Calculations on CsNaThTe3 in P2_1/m, No. 11 with r2SCAN+rVV10 yield a magnitude of the Na quadrupole coupling constant of 0.547 MHz, a frequency of the uppermost Na NQR line of 0.276 MHz, an EFG tensor eigenvalue Vzz for Th of 11.3 ×10²¹ V/m², a Th-site field-gradient asymmetry parameter of 0.72, a magnitude of the Th quadrupole coupling constant of 850 MHz and a frequency of the uppermost Th NQR line of 236 MHz.
Calculations on ZrNb2Ru3 in Cmmm with DFT (r2SCAN) yield a magnitude of the Nb quadrupole coupling constant of 2.53 MHz and a frequency of the uppermost Nb NQR line of 0.411 MHz.
With DFT (r2SCAN), we obtain for Ba5SrIn3 in P6_3/mcm, No. 193 a magnitude of the In quadrupole coupling constant of 51.1 MHz and a frequency of the uppermost In NQR line of 8.08 MHz.
Calculations on Ba2LaSbO6 in R-3, No. 148 with DFT (r2SCAN) yield a magnitude of the La quadrupole coupling constant of 18.7 MHz, a frequency of the uppermost La NQR line of 4.01 MHz, an EFG tensor eigenvalue Vzz for Sb of 0.20 ×10²¹ V/m², a Sb-site field-gradient asymmetry parameter of 0.00, a magnitude of the Sb quadrupole coupling constant of 2.67 MHz and a frequency of the uppermost Sb NQR line of 0.802 MHz.
With r2SCAN+rVV10, we obtain for La3GeS2 in P-3m1, No. 164 a magnitude of the S quadrupole coupling constant of 1.50 MHz and a frequency of the uppermost S NQR line of 0.748 MHz.
With DFT (r2SCAN), we obtain for Ce3B2N4 in Immm a magnitude of the N quadrupole coupling constant of 0.871 MHz and a frequency of the uppermost N NQR line of 0.780 MHz.
With r2SCAN+U, we obtain for Cu(HSeO3)2 (copper(II) hydrogen selenite) in P2_1/c, No. 14 a magnitude of the H quadrupole coupling constant of 0.195 MHz, a frequency of the uppermost H NQR line of 0.154 MHz, an EFG tensor eigenvalue Vzz for Se of -38.5 ×10²¹ V/m² and a Se-site field-gradient asymmetry parameter of 0.38.
With DFT (r2SCAN), we obtain for Ti4Nb4Rh in I4/mmm a magnitude of the Nb quadrupole coupling constant of 17.1 MHz, a frequency of the uppermost Nb NQR line of 2.84 MHz, an EFG tensor eigenvalue Vzz for Rh of 7.87 ×10²¹ V/m² and a Rh-site field-gradient asymmetry parameter of 0.00.